First-principles data

Task: estimate the GGA-PBEsol result for LiHfS2 [R3m].
Answer: unit cell volume (hexagonal axes) 401.8 Å³, number of atoms in the cell 24 and volume per atom 16.74 Å³

Q: What does LDA give for Tl<sub>2</sub>SnZn<sub>2</sub>Te<sub>4</sub> [C2/m]?
A: The cell volume V (18 atoms) is 530.7 Å³.

Q: What does GGA-PBEsol give for Cs<sub>2</sub>AgGaCl<sub>6</sub> [P4/mmm]?
A: The unit-cell volume is 264.3 Å³ and the number of atoms in the cell is 10.

Q: What does r²SCAN give for LuHf2Be2Ge2 [Immm]?
A: The unit cell volume is 232.4 Å³ and the number of formula units Z is 2.

Task: estimate the r²SCAN result for KAlH2 [Cmcm].
Answer: unit cell volume (16 atoms) 308.0 Å³

Task: estimate the r²SCAN result for NaTbMo<sub>2</sub>O<sub>8</sub> [I-4].
Answer: unit cell volume (24 atoms) 303.8 Å³

Task: estimate the TM result for PdAuAl<sub>2</sub> [P4/mmm].
Answer: unit cell volume (4 atoms) 59.60 Å³

Q: What does PET-OMAD-S+D3(BJ) (machine-learned potential) give for CdTiSeO<sub>6</sub> [P312]?
A: The conventional cell volume is 101.5 Å³ and the number of formula units Z is 1.

Task: estimate the vdW-DF2 result for L11 NiCu [R-3m].
Answer: unit-cell volume (hexagonal axes, Z = 3) 74.02 Å³

Q: What does HSEsol give for Ti<sub>4</sub>V<sub>7</sub>MoO<sub>28</sub> [P1]?
A: The volume of the conventional unit cell is 622.4 Å³ and the number of atoms in the cell is 40.

Q: What does PET-MAD-S 1.6 (machine-learned potential) give for TaNbC<sub>2</sub> [R-3m]?
A: The volume of the unit cell (hexagonal axes) is 134.6 Å³, the number of formula units Z is 3 and the volume per atom is 11.22 Å³.

Q: What does AM05 give for HfGaB<sub>4</sub> [Immm]?
A: The conventional cell volume (Z = 2) is 115.3 Å³.